Simulation summary

rhombohedral Co2PdNi4 intermetallic (No. 166) by EAM (force field) => volume of the conventional unit cell (hexagonal axes) 245.0 Å³, number of atoms in the cell 21
tetragonal EuSb2O4I (No. 123) by r²SCAN => volume of the conventional unit cell (Z = 1) 142.8 Å³, volume per atom 17.86 Å³
orthorhombic Cs3Ba(PO4)Te (No. 26) by HSE06 => volume of the conventional unit cell 546.6 Å³, number of atoms in the cell 20
monoclinic lithium barium gallium phosphide LiBaGaP2 (No. 12) by r2SCAN+D3(BJ) => volume of the conventional unit cell (Z = 4) 434.0 Å³
orthorhombic BaEuH2Cl2 (No. 74) by vdW-DF2 => volume of the conventional unit cell (24 atoms) 537.3 Å³, volume per atom 22.39 Å³
cubic gallium antimonide GaSb (No. 221) by PBEsol => volume of the conventional unit cell 44.38 Å³, number of atoms in the cell 2
Ni4Au2Si7 (P-4m2) by r²SCAN => volume of the conventional unit cell 185.2 Å³, number of formula units Z 1
tetragonal niobium iron boride Nb2FeB2 (No. 127) by r²SCAN => volume of the conventional unit cell (10 atoms) 114.3 Å³
Pb2GeBr6 (R-3m) by rVV10 => volume of the conventional unit cell (hexagonal axes, 27 atoms) 905.6 Å³
Sr3Fe2O4F2 (I4/mmm) by PBEsol => volume of the conventional unit cell 293.8 Å³, number of formula units Z 2
CdI2-type HfTe2 by r2SCAN+D3(BJ) => volume of the conventional unit cell 92.10 Å³, number of formula units Z 1
Ga4NP3 (Pmm2) by PET-MAD-S 1.6 (machine-learned potential) => volume of the conventional unit cell 141.6 Å³, number of atoms in the cell 8